With PBE0, we obtain for a nitrogen–magnesium defect pair (N_O–Mg_Hf) in monoclinic hafnium dioxide (remark: the host may rearrange around Mg_Hf–N_O(+5); Mg_Hf–N_O(+5) may not be converged; the host may rearrange around Mg_Hf(+1)) a binding energy (positive if they attract) (Mg_Hf(+1) + N_O(+4) → Mg_Hf–N_O(+5)) of 1.92 eV.